| Compound | Symmetry | Functional | Remark | Result |
|---|---|---|---|---|
| Tl₅Te₂Br | I4/mcm | DFT (PBE) | - | unit cell volume 1136 Å³; number of formula units Z 4; volume per atom 35.50 Å³ |
| ScTlSe₂ (scandium thallium selenide) | R3̄m | DFT (PBEsol) | - | unit cell volume (hexagonal axes, 12 atoms) 299.9 Å³; volume per atom 25.00 Å³ |
| Zn-Ga-Al compound Zn₈Ga₂Al | C2/m | r2SCAN meta-GGA | - | unit cell volume (Z = 2) 340.6 Å³; volume per atom 15.48 Å³ |
| Mn₄SiGe₃ | R3 | r2SCAN meta-GGA | doubtful | unit cell volume (hexagonal axes) 315.4 Å³; number of formula units Z 3; volume per atom 13.14 Å³ |
| La₄GeAsS₂ | P2/m | r²SCAN+rVV10 | - | unit cell volume (8 atoms) 222.4 Å³ |
| BaSrF₄ (barium strontium fluoride) | R3̄m | PW91 | - | unit cell volume (hexagonal axes) 333.4 Å³; number of formula units Z 3; volume per atom 18.52 Å³ |
| Ca-Sc compound Ca₃Sc | Pbcm | r2SCAN meta-GGA | - | unit cell volume 2461 Å³; number of atoms in the cell 64 |
| Ga4AlP5 | R3m | GFN1-xTB (tight binding) | - | unit cell volume (hexagonal axes) 668.1 Å³; number of formula units Z 3; volume per atom 22.27 Å³ |
| Ba₃Al₂Si₂ (barium aluminum silicide) | Immm | r2SCAN meta-GGA | - | unit cell volume 441.7 Å³; number of atoms in the cell 14 |
| CuY2S3 | P-3m1 | TM | - | unit cell volume 115.6 Å³; number of formula units Z 1 |
| Ti₅Ge₂N₈ | R3̄m | r2SCAN meta-GGA | - | unit cell volume (hexagonal axes) 472.1 Å³; number of atoms in the cell 45 |
| Au-Ag-In compound AuAgIn₂ | Pm | HSE06 hybrid DFT | - | unit cell volume (4 atoms) 84.76 Å³ |
| In6N5As | P31m | BEEF-vdW | - | unit cell volume 217.3 Å³; number of atoms in the cell 12 |
| stannite Cu₂CdSnTe₄ | - | HSE06+D3 | - | unit cell volume 461.8 Å³; number of formula units Z 2 |
| stannite Cu₂HgGeTe₄ | I4̄2m | PET-OMat-S+D3(BJ) (machine-learned potential) | - | unit cell volume (Z = 2) 451.4 Å³ |
| Al2WO6 | P-31m | r²SCAN+U | - | unit cell volume 83.70 Å³; number of atoms in the cell 9 |